Simulation summary

monoclinic Fe2AgTlBr8 (space group No. 12)
functional: r²SCAN+U+rVV10
NN Fe–Br separation: 2.34 Å
NN Ag–Br separation: 2.76 Å
NN Tl–Br separation: 3.31 Å